{"formula": "hexagonal Li2CuAs", "sg": "P6_3/mmc", "xc": "r²SCAN+rVV10", "cell volume V [Å³]": 117.0, "number of atoms in the cell": 8}
{"formula": "monoclinic Sr2GaGeN", "sg": "P2_1/m", "xc": "r2SCAN", "unit cell volume [Å³]": 233.6, "number of formula units Z": 2}
{"formula": "cubic NbCo2", "sg": "Fd-3m", "xc": "PBEsol", "cell volume V [Å³]": 292.3, "number of atoms in the cell": 24}
{"formula": "tetragonal CaY4Bi4Te", "sg": "I4/mmm", "xc": "r2SCAN", "unit cell volume [Å³]": 634.4, "number of atoms in the cell": 20}
{"formula": "orthorhombic HfTaNbTiO8", "sg": "Cmm2", "xc": "PET-OMat-S (machine-learned potential)", "unit cell volume [Å³]": 289.2, "number of formula units Z": 2}
{"formula": "GaAl2P3", "sg": "Immm", "xc": "r2SCAN", "cell volume [Å³]": 195.9, "number of formula units Z": 2, "volume per atom [Å³]": 16.33}
{"formula": "trigonal Ba3Fe2TcO9", "sg": "P-3m1", "xc": "r²SCAN+U", "unit cell volume (Z = 1) [Å³]": 196.1}
{"formula": "Sr2SCl2", "sg": "R-3m", "xc": "LDA", "cell volume (hexagonal axes) [Å³]": 404.9, "number of formula units Z": 3}
{"formula": "tetragonal ThIrBeSi2", "sg": "I4mm", "xc": "r²SCAN+rVV10", "volume of the conventional unit cell (Z = 2) [Å³]": 166.9, "volume per atom [Å³]": 16.69}
{"formula": "trigonal Zn3Se2Te", "sg": "P3m1", "xc": "MS-B86bl", "unit-cell volume (Z = 1) [Å³]": 150.6}
{"formula": "hexagonal Zr6RuSi2", "sg": "P-62m", "xc": "OFR2", "unit cell volume [Å³]": 174.3, "number of atoms in the cell": 9}
{"formula": "monoclinic SrLaZnTaO6", "sg": "Pc", "xc": "HSE06", "unit cell volume (20 atoms) [Å³]": 256.8}
{"formula": "monoclinic Mg2NiAs2O8", "sg": "P2_1/c", "xc": "PBE+U", "volume of the conventional unit cell (26 atoms) [Å³]": 354.9}
{"formula": "wurtzite HgS", "xc": "SOGGA", "conventional cell volume (Z = 2) [Å³]": 100.7}
{"formula": "VAg", "sg": "P4/nmm", "xc": "PBEsol", "volume of the conventional unit cell [Å³]": 59.43, "number of atoms in the cell": 4}
{"formula": "monoclinic Fe2Pt2CuNi2", "sg": "C2/m", "xc": "PET-OMat-S (machine-learned potential)", "cell volume V (14 atoms) [Å³]": 172.2}
{"formula": "rhombohedral HfTiOS", "sg": "R3m", "xc": "vdW-DF3-opt1", "unit cell volume (hexagonal axes) [Å³]": 156.4, "number of atoms in the cell": 12}
{"formula": "tetragonal TlCuFeSe2", "sg": "I-4m2", "xc": "r2SCAN", "volume of the unit cell (10 atoms) [Å³]": 222.1, "volume per atom [Å³]": 22.21}
{"formula": "tetragonal HfNi7P2", "sg": "I4/mmm", "xc": "r2SCAN", "cell volume V (20 atoms) [Å³]": 241.6}
{"formula": "cubic Laves phase NdPt2", "xc": "AM05", "volume of the conventional unit cell (24 atoms) [Å³]": 453.1}
{"formula": "CsRb2TaSe4", "sg": "I-42m", "xc": "PBEsol", "cell volume V (Z = 2) [Å³]": 583.0, "volume per atom [Å³]": 36.44}
{"formula": "orthorhombic Y2Ni4SnSi3", "sg": "Amm2", "xc": "PBEsol", "unit cell volume [Å³]": 313.4, "number of atoms in the cell": 20}
{"formula": "orthorhombic CuHg2GaTe4", "sg": "Pmn2_1", "xc": "HSE06+D3", "volume of the unit cell (Z = 2) [Å³]": 473.9}
{"formula": "trigonal AuMgBi", "sg": "P3m1", "xc": "PBEsol", "volume of the conventional unit cell [Å³]": 69.66, "number of atoms in the cell": 3}
{"formula": "orthorhombic CaIr2In2", "sg": "Fmmm", "xc": "r2SCAN", "cell volume V (Z = 4) [Å³]": 434.7, "volume per atom [Å³]": 21.73}
{"formula": "monoclinic Y17Ga6CmO36", "sg": "Cm", "xc": "r2SCAN", "volume of the unit cell [Å³]": 1600, "number of atoms in the cell": 120}
{"formula": "Ba2H3Br", "sg": "P-3m1", "xc": "PBEsol", "volume of the unit cell (6 atoms) [Å³]": 124.4}
{"formula": "tetragonal TiTaMoCo9", "sg": "P4mm", "xc": "MACE-MPA-0 (machine-learned potential)", "volume of the conventional unit cell (Z = 1) [Å³]": 142.3}
{"formula": "cubic YBi", "sg": "Pm-3m", "xc": "MACE-MPA-0 (machine-learned potential)", "cell volume [Å³]": 59.59, "number of formula units Z": 1}
{"formula": "cubic Cu3Co", "sg": "Fm-3m", "xc": "PBEsol", "remark": "not the ground state", "unit cell volume [Å³]": 179.7, "number of atoms in the cell": 16}
{"formula": "tetragonal KBaSeI", "sg": "P4/mmm", "xc": "r2SCAN", "cell volume V (4 atoms) [Å³]": 158.5}
{"formula": "orthorhombic Ga3SbAs2", "sg": "Imm2", "xc": "PBE", "volume of the unit cell [Å³]": 315.2, "number of formula units Z": 2}